We ran r2SCAN on Hf6PtC4 in Cmcm and found that its volume of the conventional unit cell (44 atoms) is 641.5 Å³.
We ran PBEsol on K2YHfAu4 in #123 and found that its unit-cell volume (Z = 1) is 198.9 Å³.
We ran LDA on Hg2Zn3S5 in #160 and found that its unit cell volume (hexagonal axes) is 628.7 Å³, its number of formula units Z is 3 and its volume per atom is 20.96 Å³.
When RhPSe in P213 is calculated with r2SCAN, the volume of the unit cell (12 atoms) is 197.6 Å³.
When C11H24Cl6Al2Te2 in #2 is calculated with r²SCAN+D3(BJ), the cell volume V is 1171 Å³ and the number of atoms in the cell is 90.
When NaLi8NSe3 in #221 is calculated with r2SCAN, the unit cell volume (13 atoms) is 194.7 Å³.
We ran SevenNet-0+D3(BJ) (machine-learned potential) on InScAl2O6 in #14 and found that its unit cell volume is 219.3 Å³, its number of formula units Z is 2 and its volume per atom is 10.96 Å³.
We ran r2SCAN on ordered Sn0.25Si0.25Ge0.5 in #115 and found that its unit-cell volume (4 atoms) is 98.97 Å³.
We ran r2SCAN on MgRh6SiSb3 in #187 and found that its cell volume V (Z = 1) is 183.9 Å³.
When ScRhPd2 in #123 is calculated with r2SCAN, the unit cell volume (Z = 1) is 61.52 Å³.
When Zn3TeO4F4 in #13 is calculated with r²SCAN+rVV10, the unit cell volume is 265.7 Å³ and the number of formula units Z is 2.
We ran PET-OMat-S (machine-learned potential) on Au4Pb in #139 and found that its unit-cell volume (Z = 2) is 252.1 Å³.
When AlB2-type YB2 in P6/mmm is calculated with r2SCAN, the unit-cell volume (3 atoms) is 36.43 Å³.
When PbHgSe2 in #156 is calculated with r²SCAN-L, the cell volume V is 122.6 Å³ and the number of atoms in the cell is 4.
When Ga2NP in #115 is calculated with r²SCAN+rVV10, the cell volume is 61.46 Å³ and the number of formula units Z is 1.
We ran HSE06 on Ba3NiRu2Ir3As6 in #22 and found that its volume of the unit cell (Z = 4) is 1266 Å³.